Calculated properties

compound	space group	theory	result
triclinic vanadium oxide V5O6	No. 2	r²SCAN	cell volume V (22 atoms) 222.2 Å³
tetragonal Cs-Cd-Bi compound CsCd4Bi3	No. 123	AM05	cell volume V (Z = 1) 267.3 Å³
Sc6Bi3SbTe2	C2	HSE	unit cell volume 624.3 Å³; number of formula units Z 2; volume per atom 26.01 Å³
rhombohedral manganese vanadium ruthenium oxide MnV2RuO6	No. 146	PET-OMat-S (machine-learned potential)	conventional cell volume (hexagonal axes) 328.7 Å³; number of atoms in the cell 30
orthorhombic Pb2MgS2Se	No. 71	revPBE	unit cell volume 306.5 Å³; number of formula units Z 2
orthorhombic lithium lanthanum chromium oxide LiLaCr2O6	No. 26	PBE+U	unit cell volume (20 atoms) 221.0 Å³; volume per atom 11.05 Å³
La2ScAlO6	P4/mmm	MACE-MPA-0 (machine-learned potential)	volume of the unit cell 122.9 Å³; number of formula units Z 1
orthorhombic PdCs2Cl2F2	No. 65	r2SCAN+rVV10	volume of the unit cell (Z = 2) 379.8 Å³
KMg4Sb3	R-3m	PBEsol+D3	conventional cell volume (hexagonal axes) 701.6 Å³; number of atoms in the cell 24
tetragonal Hf-Au-In compound HfAuIn2	No. 123	r²SCAN	unit cell volume (4 atoms) 81.08 Å³; volume per atom 20.27 Å³
B2 cobalt aluminide	-	GGA-PBEsol	volume of the unit cell (Z = 1) 22.43 Å³
monoclinic sodium molybdenum sulfide Na2Mo3S13	No. 8	r²SCAN	volume of the conventional unit cell (36 atoms) 916.2 Å³